Calculated properties

HfZrGe2O8 (space group I-4) | PBEsol | unit cell volume (24 atoms): 247.2 Å³
Ba2S3Sr (space group P-3m1) | LDA | unit cell volume: 176.4 Å³ | number of formula units Z: 1
GePt4Y (space group Pmma) | r2SCAN | unit cell volume (Z = 2): 207.9 Å³ | volume per atom: 17.33 Å³
GaIn3Zr12 (space group P4/mmm) | r2SCAN | unit cell volume: 349.1 Å³ | number of formula units Z: 1
Au2Ba3Rh (space group Pnma) | r2SCAN | unit cell volume: 778.3 Å³ | number of atoms in the cell: 24 | volume per atom: 32.43 Å³
AlAs3Ga2 (space group P3m1) | r2SCAN | unit cell volume: 273.5 Å³ | number of atoms in the cell: 12
PtRu (space group P4/mmm) | LDA | unit cell volume (Z = 1): 27.68 Å³
C6H4S4 (space group P2_1/c) | r2SCAN+D3(BJ)-ATM | unit cell volume: 768.7 Å³ | number of formula units Z: 4
HfN6Ti4Zr (space group Pm) | PBEsol | unit cell volume: 121.7 Å³ | number of formula units Z: 1 | volume per atom: 10.14 Å³
Pb4La2O7 (space group P-1) | HSE06 | unit cell volume: 546.3 Å³ | number of atoms in the cell: 26
BaCs2H4 (space group I4/mmm) | PET-MAD-S 1.6+D3(BJ) (machine-learned potential) | unit cell volume (Z = 2): 417.6 Å³ | volume per atom: 29.83 Å³
Cu2O4Zn (space group I4_1/amd) | PBEsol | unit cell volume: 305.6 Å³ | number of formula units Z: 4
In3V4 (space group P6/mmm) | MS0 (remark: not the ground state; doubtful) | unit cell volume: 119.6 Å³ | number of formula units Z: 1
AgInMg2Te4 (space group I-42m) | r2SCAN+rVV10 | unit cell volume: 534.7 Å³ | number of formula units Z: 2
rhombohedral GeSe (space group R3m) | LDA | unit cell volume (hexagonal axes, 6 atoms): 127.1 Å³
Ti5Ta4Ir (space group P4/mmm) | MACE-MPA-0 (machine-learned potential) | unit cell volume: 169.6 Å³ | number of formula units Z: 1
cubic perovskite AlO3Y | r2SCAN | unit cell volume: 49.89 Å³ | number of atoms in the cell: 5
B4As3P (space group P63mc) | PET-MAD-S 1.6 (machine-learned potential) | unit cell volume (Z = 2): 210.8 Å³
S5SeTi3 (space group R3) | optPBE-vdW | unit cell volume (hexagonal axes, Z = 3): 552.9 Å³
N2OTi2 (space group Cmc2_1) | r2SCAN+rVV10 | unit cell volume (20 atoms): 324.2 Å³
Mg2BeHgS4 (space group R3m) | PBEsol | unit cell volume (hexagonal axes): 1009 Å³ | number of atoms in the cell: 48
ErPt3 (space group Pm-3m) | RPBE | unit cell volume (Z = 1): 70.40 Å³
AlIn4Sb5 (space group Cm) | HSE06 | unit cell volume: 675.8 Å³ | number of atoms in the cell: 20
Zn2TeS (space group Cm) | r2SCAN+rVV10 | unit cell volume: 374.6 Å³ | number of atoms in the cell: 16
Cd2S2SeZn (space group P3m1) | LDA | unit cell volume: 140.2 Å³ | number of atoms in the cell: 6 | volume per atom: 23.37 Å³
SSeTe2W2 (space group P3m1) | SevenNet-0+D3(BJ) (machine-learned potential) | unit cell volume: 129.0 Å³ | number of atoms in the cell: 6 | volume per atom: 21.50 Å³
Ag7Co (space group Fm-3m) | EAM (force field) (remark: not the ground state) | unit cell volume: 523.3 Å³ | number of atoms in the cell: 32 | volume per atom: 16.35 Å³
Pd3TlPbS2 (space group R-3m) | r2SCAN | unit cell volume (hexagonal axes): 432.2 Å³ | number of atoms in the cell: 21 | volume per atom: 20.58 Å³
FeGeTe3 (space group Pmn2_1) | r2SCAN+rVV10 | unit cell volume (20 atoms): 484.8 Å³
Cu2GeMgS2Te2 (space group Fmm2) | HSE06 | unit cell volume (32 atoms): 757.7 Å³
cubic AsGa | rSCAN | unit cell volume (Z = 4): 183.3 Å³
hcp Ag (space group P63/mmc) | PET-MAD-S 1.6 (machine-learned potential) | unit cell volume: 34.94 Å³ | number of atoms in the cell: 2